With r2SCAN+U+rVV10, we obtain for NiPt3O6 (nickel platinum oxide) (#65) a unit cell volume of 221.2 Å³ and a number of atoms in the cell of 20.

With r2SCAN+rVV10, we obtain for Sr3Ag4I (strontium silver iodide) (#166) a unit cell volume (hexagonal axes, 24 atoms) of 724.8 Å³.

Calculations on Zn4B6O13 (#217) with r2SCAN meta-GGA yield a unit cell volume (46 atoms) of 415.4 Å³.

With r2SCAN+rVV10, we obtain for Nd5GaSe4 (neodymium gallium selenide) (#87) a unit cell volume (20 atoms) of 538.2 Å³.